{"formula": "NaTlCl2", "sg": "R-3m", "xc": "r2SCAN+rVV10 shifted to the HSE06 gap", "long-wavelength index of refraction": 1.90, "ion-clamped dielectric constant": 3.61, "refractive index at 589 nm": 1.95, "long-wavelength Δn": 0.053, "birefringence value (Δn) at λ = 589 nm": 0.058, "Vd": 23}
{"formula": "Ra3HgNb2O9", "sg": "P-3m1", "xc": "r2SCAN shifted to the HSE06 gap", "long-wavelength index of refraction": 2.16, "ion-clamped dielectric constant": 4.69, "refractive index at 589 nm": 2.23, "long-wavelength Δn": 0.018, "birefringence value (Δn) at λ = 589 nm": 0.019, "Vd": 26}
{"formula": "Bi5CoFe4O15", "sg": "P1", "xc": "r2SCAN+U shifted to the HSE06 gap", "long-wavelength index of refraction": 2.33, "ion-clamped dielectric constant": 5.41, "refractive index at 589 nm": 2.44, "long-wavelength Δn": 0.112, "birefringence value (Δn) at λ = 589 nm": 0.137, "Vd": 15}
{"formula": "Re3Se4Br", "sg": "P21/c", "xc": "r2SCAN shifted to the HSE06 gap", "long-wavelength index of refraction": 2.94, "ion-clamped dielectric constant": 8.64, "refractive index at 589 nm": 3.35, "long-wavelength Δn": 0.175, "birefringence value (Δn) at λ = 589 nm": 0.311, "photon energy at which the direct absorption coefficient reaches 1 μm⁻¹ [eV]": 2.31}
{"formula": "Cs2PuBr4Cl2", "sg": "C2/m", "xc": "r2SCAN+rVV10 shifted to the HSE06 gap", "long-wavelength index of refraction": 1.85, "ion-clamped dielectric constant": 3.44, "refractive index at 589 nm": 1.94, "long-wavelength Δn": 0.077, "birefringence value (Δn) at λ = 589 nm": 0.122, "photon energy at which the direct absorption coefficient reaches 1 μm⁻¹ [eV]": 2.33}
{"formula": "KNa4GeAs3", "sg": "Pnma", "xc": "r2SCAN+rVV10 shifted to the HSE06 gap", "long-wavelength index of refraction": 2.66, "ion-clamped dielectric constant": 7.09, "refractive index at 589 nm": 3.28, "long-wavelength Δn": 0.652, "birefringence value (Δn) at λ = 589 nm": 1.264, "photon energy at which the direct absorption coefficient reaches 1 μm⁻¹ [eV]": 1.68}
{"formula": "Ba2Y2CuPtO8", "sg": "Pnma", "xc": "r2SCAN shifted to the HSE06 gap", "long-wavelength index of refraction": 2.16, "ion-clamped dielectric constant": 4.65, "refractive index at 589 nm": 2.25, "long-wavelength Δn": 0.046, "birefringence value (Δn) at λ = 589 nm": 0.065, "Vd": 12}
{"formula": "MgGa2O4", "sg": "P4122", "xc": "r2SCAN shifted to the HSE06 gap", "long-wavelength index of refraction": 1.82, "ion-clamped dielectric constant": 3.31, "refractive index at 589 nm": 1.84, "long-wavelength Δn": 0.001, "birefringence value (Δn) at λ = 589 nm": 0.001, "Vd": 47, "expt.": "MgGa2O4 (spinel, Fd-3m): refractive index = 1.88 (single crystal, at 600 nm, ellipsometry)"}
{"formula": "GeNb2O6", "sg": "C2/c", "xc": "r2SCAN shifted to the HSE06 gap", "long-wavelength index of refraction": 2.39, "ion-clamped dielectric constant": 5.71, "refractive index at 589 nm": 2.55, "long-wavelength Δn": 0.194, "birefringence value (Δn) at λ = 589 nm": 0.294, "Vd": 8.9}
{"formula": "Sr3S2Cl2", "sg": "C2/m", "xc": "r2SCAN+rVV10 shifted to the HSE06 gap", "long-wavelength index of refraction": 1.82, "ion-clamped dielectric constant": 3.31, "refractive index at 589 nm": 1.86, "long-wavelength Δn": 0.051, "birefringence value (Δn) at λ = 589 nm": 0.060, "Vd": 25}
{"formula": "Cs2PbCdO4", "sg": "I-4", "xc": "r2SCAN shifted to the HSE06 gap", "long-wavelength index of refraction": 1.98, "ion-clamped dielectric constant": 3.91, "refractive index at 589 nm": 2.13, "long-wavelength Δn": 0.064, "birefringence value (Δn) at λ = 589 nm": 0.009, "photon energy at which the direct absorption coefficient reaches 1 μm⁻¹ [eV]": 2.37}
{"formula": "K2Mn3V2O8(CO3)", "sg": "P63/m", "xc": "r2SCAN+U shifted to the HSE06 gap", "long-wavelength index of refraction": 1.94, "ion-clamped dielectric constant": 3.75, "refractive index at 589 nm": 2.01, "long-wavelength Δn": 0.009, "birefringence value (Δn) at λ = 589 nm": 0.006, "Vd": 15}